We ran PET-OMAD-S (machine-learned potential) on Sc₄TeSe₅ in C2 and found that its unit cell volume is 489.4 Å³ and its number of formula units Z is 2.
When Sc₄Ni₃PtPd₄Zn₂Cd₂ in Fmm2 is calculated with r2SCAN, the unit cell volume (64 atoms) is 1002 Å³.
We ran LDA on Ag in Fm-3m and found that its unit cell volume is 64.00 Å³ and its number of atoms in the cell is 4.
We ran r2SCAN on Pt9ZnAl17 in I-4m2 and found that its unit cell volume (54 atoms) is 925.6 Å³.
We ran r2SCAN on Ti₄PdZn₃ in Pmma and found that its unit cell volume (16 atoms) is 247.0 Å³.
We ran r2SCAN+D3(BJ)-ATM on Rb3Sc3Te4Se2 in C2/m and found that its unit cell volume is 756.7 Å³ and its number of atoms in the cell is 24.
When Hg₃ZnS₂Te₂ in Amm2 is calculated with OFR2, the unit cell volume is 452.3 Å³, the number of formula units Z is 2 and the volume per atom is 28.27 Å³.
When karelianite (V₂O₃) is calculated with revPBE, the unit cell volume (hexagonal axes) is 303.0 Å³ and the number of formula units Z is 6.
When Ga₄AlSb₄As in I4̄m2 is calculated with PBEsol, the unit cell volume is 549.3 Å³ and the number of atoms in the cell is 20.
When La₄SbS₇ in P4̄m2 is calculated with PBEsol, the unit cell volume is 272.5 Å³, the number of formula units Z is 1 and the volume per atom is 22.71 Å³.
We ran PBEsol on Sr2SbF in P4/mmm and found that its unit cell volume (4 atoms) is 114.2 Å³ and its volume per atom is 28.54 Å³.
We ran GFN1-xTB (tight binding) on Ga4PAs2Sb in I-4 and found that its unit cell volume is 395.9 Å³ and its number of atoms in the cell is 16.